## Na₄(O₂)(OH)₂ [I4/mmm]
r2SCAN+rVV10 results
unit-cell volume (20 atoms): 238.0 Å³

## ZnBe₂Te₃ [P6₃mc]
r2SCAN meta-GGA results
unit-cell volume: 295.4 Å³
number of formula units Z: 2

## SnGeSi₂O₈ [Immm]
DFT (PBE) results
unit-cell volume: 231.1 Å³
number of formula units Z: 2

## Ti8SnGeN4O2 [Imm2]
PET-MAD-S 1.6 (machine-learned potential) results
unit-cell volume: 371.7 Å³
number of formula units Z: 2

## HfPdFeGa [F-43m]
HSE06 hybrid DFT results
remark: not the ground state
unit-cell volume: 248.8 Å³
number of formula units Z: 4

## ScMg2 [P-3m1]
r2SCAN meta-GGA results
unit-cell volume: 141.3 Å³
number of formula units Z: 2

## Al₂Hf₅S₁₂ [P-3m1]
r2SCAN+rVV10 results
unit-cell volume (19 atoms): 422.9 Å³
volume per atom: 22.26 Å³

## CaCuGe3 [P2/m]
r2SCAN meta-GGA results
unit-cell volume (10 atoms): 192.3 Å³
volume per atom: 19.23 Å³